Calculated properties

Pt4AgTi5 (Pmmm) / EAM (force field) / volume of the unit cell (Z = 1): 164.4 Å³
CaMgO4 (P21/c) / PBEsol / unit cell volume: 132.6 Å³ / number of formula units Z: 2 / volume per atom: 11.05 Å³
Zr3Bi2 (R-3m) / r2SCAN+rVV10 / unit cell volume (hexagonal axes): 768.2 Å³ / number of formula units Z: 6
NbPdGeSi (Pmn21) / PBEsol / cell volume (8 atoms): 128.7 Å³ / volume per atom: 16.09 Å³
NaCo2O4 (Pmm2) / r2SCAN+U / conventional cell volume: 149.7 Å³ / number of formula units Z: 2 / volume per atom: 10.69 Å³
LaNbS4 (I41/a) / TM / cell volume V (24 atoms): 589.9 Å³ / volume per atom: 24.58 Å³
Cd4HgZnTe6 (P3m1) / r²SCAN / unit cell volume (Z = 1): 407.7 Å³ / volume per atom: 33.98 Å³
GaAl3AsSb3 (P3m1) / r²SCAN / unit cell volume: 222.9 Å³ / number of atoms in the cell: 8
GeScInTe4 (I-4m2) / LDA / unit cell volume (14 atoms): 402.4 Å³ / volume per atom: 28.74 Å³
CaAgAl4Ge2 (R-3m) / BEEF-vdW / cell volume (hexagonal axes, Z = 3): 505.1 Å³
MoRuAl (I4mm) / PET-MAD-S 1.6 (machine-learned potential) / cell volume: 85.24 Å³ / number of formula units Z: 2 / volume per atom: 14.21 Å³
In3Al4P4Sb3 (R3m) / LDA / cell volume (hexagonal axes, Z = 3): 1064 Å³